DFT results

With r2SCAN+rVV10 shifted to the HSE06 gap, we obtain for Tl2KSbBr6 (R3, rhombohedral) a static index of refraction (electronic only) of 2.09, an ion-clamped dielectric constant of 4.37, a refractive index n (λ = 589 nm) of 2.20, a double refraction at long wavelengths of 0.039, a Δn at 589 nm of 0.041 and a Vd of 12.

With r2SCAN+rVV10 shifted to the HSE06 gap, we obtain for KH2SI (Pmma) a static index of refraction (electronic only) of 1.67, an ion-clamped dielectric constant of 2.78, a refractive index n (λ = 589 nm) of 1.70, a double refraction at long wavelengths of 0.097, a Δn at 589 nm of 0.111 and a Vd of 26.

Calculations on NiAgBaF6 (C2, monoclinic) with r2SCAN+U shifted to the HSE06 gap yield a static index of refraction (electronic only) of 1.58, an ion-clamped dielectric constant of 2.49, a refractive index n (λ = 589 nm) of 1.64, a double refraction at long wavelengths of 0.152, a Δn at 589 nm of 0.221 and a threshold energy for direct absorption of 1 per micrometer of 2.49 eV.

Calculations on Eu2RbI5 (P21/c, monoclinic) with r2SCAN+rVV10 shifted to the HSE06 gap yield a static index of refraction (electronic only) of 1.92, an ion-clamped dielectric constant of 3.69, a refractive index n (λ = 589 nm) of 1.97, a double refraction at long wavelengths of 0.002, a Δn at 589 nm of 0.004 and a Vd of 27.

With r2SCAN+rVV10 shifted to the HSE06 gap, we obtain for Cs3ScNp2S6 (C2/m) a static index of refraction (electronic only) of 2.41, an ion-clamped dielectric constant of 5.83, a refractive index n (λ = 589 nm) of 2.56, a double refraction at long wavelengths of 0.366, a Δn at 589 nm of 0.396 and a threshold energy for direct absorption of 1 per micrometer of 1.67 eV.

Calculations on Lu15ScO24 (C2) with r2SCAN shifted to the HSE06 gap yield a static index of refraction (electronic only) of 1.93, an ion-clamped dielectric constant of 3.74, a refractive index n (λ = 589 nm) of 1.96, a double refraction at long wavelengths of 0.003, a Δn at 589 nm of 0.003 and a Vd of 48.

Calculations on RaGdCuS3 (Cmcm) with r2SCAN shifted to the HSE06 gap yield a static index of refraction (electronic only) of 2.41, an ion-clamped dielectric constant of 5.79, a refractive index n (λ = 589 nm) of 2.55, a double refraction at long wavelengths of 0.091, a Δn at 589 nm of 0.113 and a threshold energy for direct absorption of 1 per micrometer of 2.81 eV.

Calculations on NiSr4O6 (R-3c, rhombohedral) with r2SCAN+U shifted to the HSE06 gap yield a static index of refraction (electronic only) of 2.16, an ion-clamped dielectric constant of 4.66, a refractive index n (λ = 589 nm) of 2.33, a double refraction at long wavelengths of 0.016, a Δn at 589 nm of 0.023 and a Vd of 6.7.

Calculations on MnBiLi3O6 (C2, monoclinic) with r2SCAN+U shifted to the HSE06 gap yield a static index of refraction (electronic only) of 2.14, an ion-clamped dielectric constant of 4.56, a refractive index n (λ = 589 nm) of 2.24, a double refraction at long wavelengths of 0.231, a Δn at 589 nm of 0.272 and a Vd of 15.

Calculations on NbTlNaCl6 (P-31c, trigonal) with r2SCAN+rVV10 shifted to the HSE06 gap yield a static index of refraction (electronic only) of 1.93, an ion-clamped dielectric constant of 3.73, a refractive index n (λ = 589 nm) of 1.78, a double refraction at long wavelengths of 0.038, a Δn at 589 nm of 0.100 and a threshold energy for direct absorption of 1 per micrometer of 1.55 eV.

With r2SCAN+rVV10 shifted to the HSE06 gap, we obtain for Cd2NaKBr6 (R3, rhombohedral) a static index of refraction (electronic only) of 1.90, an ion-clamped dielectric constant of 3.60, a refractive index n (λ = 589 nm) of 1.96, a double refraction at long wavelengths of 0.003, a Δn at 589 nm of 0.002 and a Vd of 17.

Calculations on Nb3O7F (Pnma, orthorhombic) with r2SCAN shifted to the HSE06 gap yield a static index of refraction (electronic only) of 2.12, an ion-clamped dielectric constant of 4.49, a refractive index n (λ = 589 nm) of 2.19, a double refraction at long wavelengths of 0.063, a Δn at 589 nm of 0.080 and a Vd of 20.